Calculated properties

Within MACE-MPA-0 (machine-learned potential), Pd2GeSi2 (I4/mmm) (remark: doubtful: it relaxed to a cell whose proportions differ from the given one's by over 8%) is found to have a volume of the unit cell (Z = 2) of 165.5 Å³. Zr₅C₂N₃ (R3̄m, rhombohedral) was studied in LDA, where its volume of the unit cell (hexagonal axes, 30 atoms) equals 358.1 Å³.